Simulation summary

r2SCAN+D3(BJ)-ATM predicts that neutral V<sub>Te</sub> (site 2 of 3) in Mg<sub>2</sub>STe<sub>3</sub>Zn<sub>2</sub> [Pm] (supercell size: 32 atoms, reference: pure elements) (remark: doubtful: it includes the strain energy of another functional's geometry) has a formation energy E<sub>f</sub> of 3.6 eV.
r2SCAN gives neutral V<sub>Ge</sub> in lanthanum cobalt germanide LaCoGe<sub>2</sub> [Cmcm] (4c site (0, 0.46, 0.25), under Ge-rich conditions) a formation energy E<sub>f</sub> of 1.9 eV.
r2SCAN+rVV10 predicts that neutral V<sub>S</sub> in As<sub>2</sub>Ba<sub>8</sub>S<sub>5</sub> [I4/mmm] (S-rich chemical potentials) has a formation energy E<sub>f</sub> of 4.1 eV.
rVV10 gives neutral V<sub>S</sub> in HfS<sub>2</sub>Se<sub>2</sub>Ti [C2/m] (supercell size: 36 atoms, reference: pure elements) a formation energy E<sub>f</sub> of 2.9 eV.
HSE06 predicts that neutral V<sub>Ga</sub> (site 1 of 2) in intermetallic YGa<sub>6</sub>Al [P4/mmm] (supercell size: 64 atoms, reference: pure elements) (remark: doubtful: it includes the strain energy of another functional's geometry) has a formation energy E<sub>f</sub> of 0.7 eV.